- AuGa2Ge7Ir8Ta9 (P3m1, No. 156): r2SCAN volume per atom 18.0 A^3/atom
- AsAu2PZr (P21/m, No. 11): r2SCAN+rVV10 volume per atom 17.7 A^3/atom
- Al4IrNi2Ru (R-3m, No. 166): r2SCAN volume per atom 12.7 A^3/atom
- Cs2O9P2U (Pmmn, No. 59): r2SCAN volume per atom 18.0 A^3/atom